Computed values

At the PBEsol level, Sn4RhIr2 (P1) shows a unit cell volume (7 atoms) of 137.8 Å³. At the r2SCAN level, Zn3Pb3S5Te (P3m1) shows a unit-cell volume (12 atoms) of 336.3 Å³. According to MS2, Pb2SeTe (Pm) has a unit cell volume of 372.0 Å³, a number of formula units Z of 3 and a volume per atom of 31.00 Å³. At the PBE+D3(BJ) level, SnHfS2Te2 (Pm) shows a unit cell volume of 162.4 Å³ and a number of atoms in the cell of 6. According to r2SCAN+rVV10, Al2LiTe3I (Cm) has a cell volume V of 452.8 Å³ and a number of formula units Z of 2. At the rVV10 level, MoNbSe3Te (P3m1) shows a unit-cell volume of 139.9 Å³, a number of atoms in the cell of 6 and a volume per atom of 23.31 Å³. At the PBEsol+D3(BJ) level, GaAl2CuLa (I4mm) shows a unit cell volume (Z = 2) of 183.0 Å³. According to r2SCAN, TiCrCuSe4 (Imma) has a unit cell volume of 573.7 Å³, a number of atoms in the cell of 28 and a volume per atom of 20.49 Å³.